Calculated properties

crystal & symmetry & theory & result \\
\hline
Ba2UP2O10 & No. 12 & hybrid DFT (HSE06) & volume of the conventional unit cell 476.8 Å³; number of atoms in the cell 30 \\
CdCu6In & No. 187 & DFT (LDA) & unit cell volume 104.3 Å³; number of atoms in the cell 8; volume per atom 13.03 Å³ \\
OsSb4 & C2221 & DFT (r2SCAN) & unit cell volume 513.4 Å³; number of atoms in the cell 20; volume per atom 25.67 Å³ \\
Na2CaHfTe4 & No. 10 & rev-vdW-DF2 & volume of the unit cell 240.3 Å³; number of formula units Z 1 \\
MnCuGe & No. 216 & DFT (r2SCAN) & volume of the unit cell (12 atoms) 195.2 Å³ \\
Zr2VCr & No. 166 & MACE-MPA-0 (machine-learned potential) & volume of the unit cell (hexagonal axes, Z = 6) 431.5 Å³; volume per atom 17.98 Å³ \\
ArSe2 & No. 4 & r²SCAN+rVV10 & unit-cell volume (18 atoms) 561.8 Å³; volume per atom 31.21 Å³ \\
BiSbSeTe2 & Cm & rev-vdW-DF2 & unit cell volume (20 atoms) 657.6 Å³ \\
Mg5Ag & No. 189 & DFT (r2SCAN) & cell volume V (6 atoms) 123.6 Å³; volume per atom 20.60 Å³ \\
Cu3AgO2 & No. 166 & PET-OMAD-S (machine-learned potential) & cell volume (hexagonal axes) 247.4 Å³; number of atoms in the cell 18 \\
ZnInSbTe & No. 160 & HSE06+D3 & cell volume V (hexagonal axes, Z = 3) 367.9 Å³ \\
Ag8Cd3HfGe4Te12Se4 & No. 8 & r²SCAN+rVV10 & unit cell volume 1946 Å³; number of formula units Z 2 \\
InB5Sb6 & No. 156 & DFT-PBEsol & conventional cell volume 243.3 Å³; number of atoms in the cell 12; volume per atom 20.27 Å³ \\
ScW3Re & No. 160 & DFT (r2SCAN) & unit cell volume (hexagonal axes) 243.2 Å³; number of formula units Z 3 \\
Sr6(O2)7 & No. 12 & DFT (r2SCAN) & unit-cell volume (Z = 8) 2312 Å³ \\
Hg2CdSeS2 & No. 119 & r²SCAN+rVV10 & unit-cell volume (Z = 2) 317.9 Å³ \\
KSiBO4 & No. 174 & hybrid DFT (HSE06) & cell volume V (14 atoms) 164.1 Å³ \\
HfSe & P63/mmc & DFT (r2SCAN) & unit-cell volume (4 atoms) 76.79 Å³ \\
LiBa4BiTe3 & No. 59 & r²SCAN+rVV10 & unit cell volume 721.6 Å³; number of formula units Z 2 \\
In4O3Te3 & No. 8 & PET-MAD-S 1.6 (machine-learned potential) & cell volume V 463.0 Å³; number of formula units Z 2; volume per atom 23.15 Å³ \\
Pt3Ni7 & No. 12 & PET-OMat-S (machine-learned potential) & conventional cell volume 247.3 Å³; number of formula units Z 2 \\
LaYCu2Ga2 & No. 164 & hybrid DFT (HSE06) & unit cell volume (Z = 1) 126.4 Å³ \\
ScGaN2 & No. 156 & DFT-PBEsol & unit-cell volume 152.9 Å³; number of formula units Z 3 \\
CaYAl2Si2 & No. 12 & DFT (r2SCAN) & unit-cell volume 254.8 Å³; number of atoms in the cell 12; volume per atom 21.23 Å³ \\
LuScAl2O6 & Imm2 & SevenNet-l3i5 (machine-learned potential) & conventional cell volume (20 atoms) 199.0 Å³ \\
NbCo3Si4 & No. 146 & GFN1-xTB (tight binding) & cell volume (hexagonal axes) 306.9 Å³; number of formula units Z 3 \\
Fr2PdF5 & P4/mmm & DFT-PBEsol & unit-cell volume 180.6 Å³; number of formula units Z 1 \\
BaSrTiSnO6 & No. 82 & DFT (r2SCAN) & cell volume 260.7 Å³; number of formula units Z 2; volume per atom 13.03 Å³ \\
BaRh2As & R-3m & MACE-MPA-0 (machine-learned potential) & cell volume (hexagonal axes) 278.3 Å³; number of atoms in the cell 12; volume per atom 23.19 Å³ \\
low kalsilite (KAlSiO4) & - & DFT-PBEsol & volume of the conventional unit cell 202.9 Å³; number of formula units Z 2 \\
MoSiN2S & No. 156 & r²SCAN+rVV10 & volume of the conventional unit cell 62.35 Å³; number of formula units Z 1; volume per atom 12.47 Å³ \\
TiAlO3 & R-3 & DFT-PBEsol & unit cell volume (hexagonal axes) 286.6 Å³; number of formula units Z 6; volume per atom 9.553 Å³ \\